With DFT-r2SCAN, we obtain for YbRhCu (Imma) an avg. Bader vol. (Yb) of 15.1 Å3, an avg. Bader vol. (Rh) of 20.1 Å3 and an avg. Bader vol. (Cu) of 14.5 Å3.

With DFT-r2SCAN, we obtain for Y4 Zn5 Zr1 (#123) an elastic shear modulus of 39.1 GPa, a Young's modulus of elasticity of 99.3 GPa, a Poisson's ratio σ of 0.27, a volumetric mass density of 5.91 g/cm3, a bulk modulus of 72.0 GPa and a universal elastic anisotropy (A<sub>U</sub>) of 0.77.

With r²SCANh, we obtain for GaAl2NP2 (P3m1) (+0.5% biaxial strain in the (0001) plane) a theoretical band gap of 1.0 eV.

With r²SCAN+rVV10, we obtain for Cl6 Ra1 Rb4 (#63) a nearest-neighbour Ra–Cl distance of 3.11 Å and a nearest-neighbour Rb–Cl distance of 3.11 Å.

With DFT-r2SCAN, we obtain for Co7 Cr3 Ga6 (#166) a bulk modulus B of 172 GPa.

With DFT-r2SCAN, we obtain for Ba1 Nb1 O4 Rb1 (#14) a volumetric mass density of 4.69 g/cm3, a decomposition energy (negative if stable) of -6 meV atom⁻¹ and a cohesion energy of 5.80 eV per atom.

With r²SCAN+U, we obtain for Ca5 O6 V1 (#12) (at 300 K) a median free path of the heat carriers of 71 nm, a v<sub>median</sub> of heat-carrying phonons of 4.4 km/s and a median relaxation time τ of the heat carriers of 14 ps.

Calculations on Au1 N2 Sc3 (#194) with DFT-r2SCAN yield a position of the reflectivity dip of 440 nm and a reflectivity at the bottom of the spectral dip of 19 %.

Calculations on BaFeTeO6 (P312) with r²SCAN+U yield a bulk-to-shear modulus ratio of 2.37, a longitudinal speed of sound of 5.32 km/s, a shear wave velocity of 2.77 km/s, a mean acoustic wave velocity of 3.10 km/s, a Debye temperature (Θ<sub>D</sub>) of 374 K and a minimal lattice thermal conductivity (k<sub>min</sub>) of 1.0 W m⁻¹ K⁻¹.

With r²SCAN+rVV10 shifted to the HSE06 gap, we obtain for cadmium(II) sulfide (CdS) (#59) a theoretical energy difference ΔE (absorption onset minus band gap) of 0.10 eV, a direct absorption onset at α = 10 μm⁻¹ of 3.33 eV, an α<sub>dir</sub>(589 nm) of 0.00 per μm and an ideal solar cell efficiency η (thickness L = 0.5 μm, direct absorption) of 16.2 %.

With r²SCAN+SOC, we obtain for electrons in K4CaU3O12 (Im-3m) (remark: The undoped crystal's own electrons and holes change the coefficient by 10 μV/K or more up to 10¹⁸ per cm³ at 900 K, and the second set's often at heavier doping and lower temperature too. Those values hang on the gap, and on giving electrons and holes the same relaxation time. r2SCAN usually makes a gap too narrow; The electrons are so heavy that they may hop rather than move in bands, which the calculation assumes) a maximum PF/τ at room temperature of 3.1 ×10¹⁰ W/(m K² s), a maximum PF/τ at 600 K of 4.1 ×10¹⁰ W/(m K² s) and a maximum PF/τ at 900 K of 5.3 ×10¹⁰ W/(m K² s).

With r²SCAN+U, we obtain for Nb1 O4 V1 (#14) an elastic stiffness constant C<sub>11</sub> of 371 GPa, an elastic stiffness constant C<sub>12</sub> of 137 GPa, an elastic stiffness constant C<sub>13</sub> of 111 GPa, an elastic stiffness constant C<sub>22</sub> of 317 GPa, an elastic stiffness constant C<sub>23</sub> of 145 GPa and an elastic stiffness constant C<sub>33</sub> of 282 GPa.